Calculated properties

[r2SCAN + spin-orbit coupling] low-temperature La2WO6, holes (remark: The holes are so heavy that they may hop rather than move in bands, which the calculation assumes): absolute Seebeck coefficient S(T = 300 K) at doping level N = 1e+18 cm⁻³ = 723 uV/K, absolute Seebeck coefficient S(T = 300 K) at doping level N = 1e+19 cm⁻³ = 524 uV/K, absolute Seebeck coefficient S(T = 300 K) at doping level N = 1e+20 cm⁻³ = 326 uV/K, absolute Seebeck coefficient S(T = 300 K) at doping level N = 1e+21 cm⁻³ = 123 uV/K